First-principles data

## sinoite (Si2ON2), B(N) defect, growth conditions giving the lowest defect formation energy
r2SCAN with HSE06 band edges results
remark: further charges may be stable
formation energy with the Fermi level at midgap: 3.50 eV